DFT results

Al<sub>3</sub>GaP<sub>2</sub>As<sub>2</sub> (Amm2, orthorhombic) by GGA-PBEsol => volume of the unit cell (16 atoms) 344.8 Å³
Zr<sub>2</sub>Pd<sub>3</sub>Ag (P4mm, tetragonal) by BEEF-vdW => volume of the unit cell 109.3 Å³, number of formula units Z 1